DFT results

Zr3S3SeTe2 [Cm, monoclinic], under biaxial strain of +3% in the (001) plane, other dimensions fixed / DFT (LDA) / DOS near E_F (about ±0.2 eV): 0.503 states/eV per atom
CaLa2In [P4/mmm, tetragonal] / mBEEF / DOS near E_F (about ±0.2 eV): 1.424 states/eV per atom / mean carrier speed at the Fermi energy: 2.161 10⁵ m/s
ZrRuAu2 [P4/mmm, tetragonal] / vdW-DF-cx / DOS near E_F (about ±0.2 eV): 0.178 states/eV per atom / mean carrier speed at the Fermi energy: 4.062 10⁵ m/s
SbGa3N2P2 [P3m1, trigonal], cell parameters taken from SbAl3N2P2 / hybrid DFT (HSE06) / DOS near E_F (about ±0.2 eV): 0.146 states/eV per atom
HfAuLi2 [F-43m, cubic], cell parameters taken from HfAuZn2 / DFT (r2SCAN) / DOS near E_F (about ±0.2 eV): 1.231 states/eV per atom / mean carrier speed at the Fermi energy: 1.491 10⁵ m/s
Ti2PtPdGa2 [P-6m2, hexagonal], 16 GPa / DFT-PBEsol / DOS near E_F (about ±0.2 eV): 0.561 states/eV per atom
Pb4SiGe3 [P3m1], -1.5% biaxial strain in the (10-10) plane / DFT-PBEsol / DOS near E_F (about ±0.2 eV): 0.183 states/eV per atom / E(ε) − E(0): 3.720 meV atom⁻¹ / ⟨σ_∥⟩ (tension positive): -1.285 GPa
AlSb [P6_3/mmc, hexagonal], -1% biaxial strain parallel to (0001) / rMS-RPBEl / DOS near E_F (about ±0.2 eV): 0.363 states/eV per atom / mean carrier speed at the Fermi energy: 7.780 10⁵ m/s / ⟨σ_∥⟩ (tension positive): -0.648 GPa